DFT results

LaAsSe3 (space group Pnma) was studied in DFT-r2SCAN, where its nearest neighbours (As–Se) equals 2.49 Å and its nearest neighbours (La–Se) equals 3.10 Å.
Within DFT-r2SCAN, RhTeS2 (space group R-3m) is found to have a nearest neighbours (Rh–S) of 2.38 Å and a nearest neighbours (Te–S) of 2.66 Å.
Ag5VS4F2 (space group Amm2) was studied in DFT-r2SCAN, where its nearest neighbours (V–S) equals 2.17 Å and its nearest neighbours (Ag–F) equals 2.37 Å.
Cs2HgU2Te6 (space group C2/m) was studied in r²SCAN+rVV10, where its nearest neighbours (Hg–Te) equals 2.76 Å, its nearest neighbours (U–Te) equals 3.01 Å and its nearest neighbours (Cs–Te) equals 3.77 Å.